| Formula | Symmetry | Case | Method | Result | experiment |
|---|---|---|---|---|---|
| zinc-blende ZnS | - | +1.6% isotropic strain within the (001) plane | DFT (PBEsol) | volumetric mass density 4.175 g/cm³; nearest-neighbor distance averaged over all atoms 2.327 Å; shortest Zn–neighbor distance in the first coordination shell 2.327 Å; maximum first-shell Zn–neighbour separation r_max 2.327 Å | unstrained ZnS (sphalerite, F-43m): density 4.1 g/cm³ |
| KCo4S4 | I4/m | - | r2SCAN meta-GGA | volumetric mass density 4.01 g/cm³; energy relative to the most stable decomposition products 88 meV atom⁻¹; cohesive energy 4.07 eV per atom; D(E_F) 0.33 per eV per atom | - |